Within r2SCAN+rVV10, AlSb is found to have a Cv(50 K) of 15.0 J/(mol K), a Cv(100 K) of 27.4 J/(mol K), a Cv(200 K) of 40.8 J/(mol K), a Cv(298 K) of 45.4 J/(mol K), a Cv(600 K) of 48.6 J/(mol K) and a Cv(1000 K) of 49.4 J/(mol K). In the lab, it shows a heat capacity of 45.68 J/(mol K) (sphalerite, 273.2 K, calorimetry).
Within r²SCAN, Ni8GeSi7 (P-1) is found to have a Cv(50 K) of 45 J/(mol K), a Cv(100 K) of 163 J/(mol K), a Cv(200 K) of 301 J/(mol K), a Cv(298 K) of 349 J/(mol K), a Cv(600 K) of 386 J/(mol K) and a Cv(1000 K) of 394 J/(mol K).
Ca4MgSe5 (R-3m) was studied in r2SCAN+rVV10, where its Cv(50 K) equals 71 J/(mol K), its Cv(100 K) equals 165 J/(mol K), its Cv(200 K) equals 223 J/(mol K), its Cv(298 K) equals 237 J/(mol K), its Cv(600 K) equals 246 J/(mol K) and its Cv(1000 K) equals 248 J/(mol K).
Within r²SCAN, Cu2O(SeO3) (P2_1/c) is found to have a Cv(50 K) of 24.5 J/(mol K), a Cv(100 K) of 60.2 J/(mol K), a Cv(200 K) of 108.5 J/(mol K), a Cv(298 K) of 134.4 J/(mol K), a Cv(600 K) of 161.7 J/(mol K) and a Cv(1000 K) of 169.4 J/(mol K).
α-ZrSi (Pnma) was studied in r²SCAN, where its Cv(50 K) equals 5.6 J/(mol K), its Cv(100 K) equals 20.6 J/(mol K), its Cv(200 K) equals 37.6 J/(mol K), its Cv(298 K) equals 43.6 J/(mol K), its Cv(600 K) equals 48.2 J/(mol K) and its Cv(1000 K) equals 49.2 J/(mol K).
MnHfSnO6 (P4_2nm) was studied in r2SCAN+U, where its Cv(50 K) equals 19.8 J/(mol K), its Cv(100 K) equals 59.4 J/(mol K), its Cv(200 K) equals 126.9 J/(mol K), its Cv(298 K) equals 165.6 J/(mol K), its Cv(600 K) equals 206.1 J/(mol K) and its Cv(1000 K) equals 217.8 J/(mol K).
CuScS2 (Pnma) was studied in r²SCAN, where its Cv(50 K) equals 22.8 J/(mol K), its Cv(100 K) equals 52.8 J/(mol K), its Cv(200 K) equals 81.6 J/(mol K), its Cv(298 K) equals 90.8 J/(mol K), its Cv(600 K) equals 97.6 J/(mol K) and its Cv(1000 K) equals 98.8 J/(mol K).
Ag2CuPO4 (P1) was studied in r²SCAN, where its Cv(50 K) equals 52.8 J/(mol K), its Cv(100 K) equals 91.2 J/(mol K), its Cv(200 K) equals 129.6 J/(mol K), its Cv(298 K) equals 152.0 J/(mol K), its Cv(600 K) equals 181.6 J/(mol K) and its Cv(1000 K) equals 192.0 J/(mol K).
Ca2Sn3O8 (C2/m) was studied in r²SCAN, where its Cv(50 K) equals 31 J/(mol K), its Cv(100 K) equals 95 J/(mol K), its Cv(200 K) equals 196 J/(mol K), its Cv(298 K) equals 250 J/(mol K), its Cv(600 K) equals 302 J/(mol K) and its Cv(1000 K) equals 316 J/(mol K).
NiMnTeO6 (P42nm) was studied in r2SCAN+U, where its Cv(50 K) equals 11.7 J/(mol K), its Cv(100 K) equals 50.4 J/(mol K), its Cv(200 K) equals 119.7 J/(mol K), its Cv(298 K) equals 161.1 J/(mol K), its Cv(600 K) equals 204.3 J/(mol K) and its Cv(1000 K) equals 216.9 J/(mol K).
Within r2SCAN+rVV10, PdSiS3 (C2/m) is found to have a Cv(50 K) of 22.5 J/(mol K), a Cv(100 K) of 51.5 J/(mol K), a Cv(200 K) of 89.0 J/(mol K), a Cv(298 K) of 105.0 J/(mol K), a Cv(600 K) of 119.0 J/(mol K) and a Cv(1000 K) of 122.5 J/(mol K).
LiEu2(CN2)Br3 (Fd-3m) was studied in r²SCAN, where its Cv(50 K) equals 84.6 J/(mol K), its Cv(100 K) equals 136.8 J/(mol K), its Cv(200 K) equals 175.5 J/(mol K), its Cv(298 K) equals 190.8 J/(mol K), its Cv(600 K) equals 207.9 J/(mol K) and its Cv(1000 K) equals 216.0 J/(mol K).
Within r2SCAN+rVV10, Cs2PtI6 (Fm-3m) is found to have a Cv(50 K) of 149.4 J/(mol K), a Cv(100 K) of 197.1 J/(mol K), a Cv(200 K) of 216.9 J/(mol K), a Cv(298 K) of 220.5 J/(mol K), a Cv(600 K) of 223.2 J/(mol K) and a Cv(1000 K) of 224.1 J/(mol K).
Within r²SCAN, CaGa2S4 (Fddd) is found to have a Cv(50 K) of 38.5 J/(mol K), a Cv(100 K) of 90.3 J/(mol K), a Cv(200 K) of 140.0 J/(mol K), a Cv(298 K) of 156.8 J/(mol K), a Cv(600 K) of 170.1 J/(mol K) and a Cv(1000 K) of 172.9 J/(mol K).
Within r²SCAN, Ag2CdSiS4 (Pmn2_1) is found to have a Cv(50 K) of 67.2 J/(mol K), a Cv(100 K) of 112.8 J/(mol K), a Cv(200 K) of 160.0 J/(mol K), a Cv(298 K) of 178.4 J/(mol K), a Cv(600 K) of 193.6 J/(mol K) and a Cv(1000 K) of 197.6 J/(mol K).
Within r²SCAN, K2Pb2Ge2O7 (P-3) is found to have a Cv(50 K) of 87 J/(mol K), a Cv(100 K) of 155 J/(mol K), a Cv(200 K) of 225 J/(mol K), a Cv(298 K) of 261 J/(mol K), a Cv(600 K) of 303 J/(mol K) and a Cv(1000 K) of 316 J/(mol K).